First-principles data

ErAl3(BO3)4 (space group R32) by r2SCAN meta-GGA -> largest squared electromechanical coupling factor for thickness-shear vibration 10.1 %, maximum clamped-film piezoelectric constant e31,f 1.49 C m⁻², energy-harvesting figure of merit FOM_max 25.5 GPa